Simulation summary

With r²SCAN+rVV10, we obtain for Li₂S(111) covered by Pt(110) a smallest cross-interface atomic separation of 2.40 Å and an interface dipole (ID) of 2.77 eV.
With r²SCAN+rVV10, we obtain for Bi₂Te₃(0001) covered by BaPd(010) a smallest cross-interface atomic separation of 2.61 Å.
Calculations on Pmmn Ag3Sn(100) on Fm-3m BaF2(111) with r²SCAN+rVV10 yield a smallest cross-interface atomic separation of 2.31 Å and an interface dipole (ID) of 0.968 eV.
With r²SCAN+rVV10, we obtain for SrCl₂(111) covered by Nb₄AlC₃(0001) a smallest cross-interface atomic separation of 2.66 Å and an interface dipole (ID) of 1.25 eV.